Calculated properties

At the DFT-PBE level, TiN (10 nm) with Si + S at the Σ5(210) GBs shows a Cu migration barrier of 1.18 eV.